formula & space group & case & theory & remark & result \\
\hline
LiGeSe$_{2}$ & P$\bar{1}$ & nitrogen at the selenium position, lattice site 2i, frac. coords [0.29, 0.78, 0.4] & r²SCAN with HSE06 band edges & further charges may be stable & (0/-1) charge transition level above the VBM 0.80 eV; (0/-1) charge transition level below the CBM 1.26 eV \\
FrTiTe$_{2}$ & C2/c & - & r²SCAN+rVV10 & - & energy above the convex hull 0.0 meV per atom; density 5.20 g/cm³; formation energy E$_{f}$ calculated with spin–orbit coupling (SOC) -1.056 eV atom⁻¹ \\
perovskite MnVO$_{3}$ & Pnma & - & G₀W₀@HSE06 & - & minimum direct quasiparticle gap within a single spin channel (G_0W_0, HSE06 starting point) 1.67 eV; energy separation between spin-up and spin-down conduction band minima from one-shot GW on HSE06 0.00 eV; G₀W₀(HSE06) fundamental gap 1.66 eV; exchange splitting of the valence band maximum from G0W0 on top of HSE06 0.00 eV \\
tetragonal AgSc$_{3}$N & #140 & - & r²SCAN & - & bare Drude plasma energy 2.66 eV; lowest of the three principal unscreened plasma energies 2.49 eV; lowest plasmon energy 6.14 eV; percentage of solar radiation absorbed by an opaque slab 57 %; visible light transmittance of a 10 nm film 34 %; spectral extent of optical hyperbolicity 0.00 eV \\
Al$_{2}$Se$_{3}$ & Cc & - & G₀W₀@r²SCAN (with r²SCAN's spin-orbit coupling added) & - & minimum vertical band gap from one-shot GW with spin-orbit coupling 3.55 eV; calculated ΔE$_{g}$ (direct minus fundamental, SOC-corrected G0W0) 0.00 eV \\
YRhC2 & Amm2 & +1% uniaxial strain along [010] & PBEsol+DMFT & - & calculated energy gap 0.0 eV \\
In$_{2}$GaP$_{3}$ & I$\bar{4}$m2 & ε$_{biax}$ = -2.25% in the (001) plane & r²SCAN & - & a-axis length 3.968 Å; c lattice constant 17.73 Å; density 4.669 g/cm³; average distance from each atom to its closest neighbor 2.450 Å; minimum first-shell distance around Ga 2.381 Å; maximum distance from Ga to its first-shell neighbors 2.381 Å \\
Sc$_{4}$GaGeN & Cmcm & - & r²SCAN & - & compression modulus 100 GPa \\
RhTe$_{2}$/GeS monolayer contact & - & - & r²SCAN+rVV10 & - & unrelaxed work of separation W$_{sep}$ 0.356 J m⁻²; height of the monolayer above the substrate surface 3.17 Å; work function Φ of the contact 5.17 eV; vacuum-level shift ΔE$_{vac}$ upon sheet adsorption -0.243 eV \\
PdPtF$_{5}$ & C2/c & - & r²SCAN & has imaginary modes; may be too low, without LO-TO splitting & maximum phonon frequency 563 cm-1 \\
Co$_{2}$NiPtAl$_{4}$ & R$\bar{3}$m & - & r²SCAN & - & imaginary dielectric function ε$_{2}$ (interband only) at 3 eV 13; imaginary dielectric function ε$_{2}$ (interband only) at 5 eV 8.4 \\
NaAg2CuCl6 & P1 & - & r²SCAN & - & magnetic moment 0.0 μB/atom \\
TiRh$_{5}$As & P4/mmm & - & r²SCAN & - & calculated energy gap 0.0 eV \\
Ba$_{3}$(PSe$_{4}$)(PO$_{4}$) & P$\bar{1}$ & - & HSE06 & - & calculated energy gap 2.3 eV \\
C$_{14}$H$_{10}$O$_{2}$N$_{2}$Br$_{2}$ & P$\bar{1}$ & - & HSE06 & - & calculated E$_{g}$ (direct) 2.79 eV; calculated E$_{g}$ (with SOC) 2.55 eV \\
In2SbTe & P4/mmm & - & r²SCAN+rVV10 & - & average volume of indium atoms by Bader partitioning 22.6 Å³; average volume of antimony atoms by Bader partitioning 33.9 Å³; average volume of tellurium atoms by Bader partitioning 35.0 Å³ \\
orthorhombic BeSiN$_{2}$ & - & - & RPBE & - & second-order elastic constant C$_{33}$ 484 GPa; second-order elastic constant C$_{44}$ 151 GPa; second-order elastic constant C$_{66}$ 176 GPa \\
KAgMoCl6 & P-31c & - & r²SCAN+U+rVV10 & - & magnetic moment 0.2 μB/atom \\
SnSe & P3m1 & - & LDA & doubtful: it relaxed to a cell whose proportions differ from the given one's by over 8%; without LO-TO splitting & maximum zone-center phonon frequency (no LO-TO splitting) 144 cm-1 \\
Fe$_{2}$Pt$_{2}$Cu & C2/m & - & r²SCAN with spin–orbit coupling & - & magnetocrystalline anisotropy coefficient 3.49 MJ/m³; magnetic anisotropy ΔE 0.74 meV per magnetic atom; anisotropy field 7.3 T; magnetic hardness parameter κ 1.74; theoretical (BH)_max 289 kJ/m³; magnetic polarization J (spin only) 1.20 T \\
PrPdSb & P63/mmc & - & r²SCAN & - & antimony 5p occupation number per atom 3.8; Sb 5p-band center vs. E$_{F}$ (occupied states) -3.23 eV \\
Sr$_{6}$AuSn$_{2}$ & P2$_{1}$/c & - & r²SCAN & - & calculated E$_{g}$ (with SOC) 0.00 eV \\
La$_{7}$ZnCl$_{12}$ & R$\bar{3}$ & - & r²SCAN+rVV10 & - & calculated energy gap 0.2 eV \\
Rb2MgCl2Br2 & I4/mmm & (100) surface, 10.0 Å film & HSEsol & - & surface ionization energy 6.6 eV \\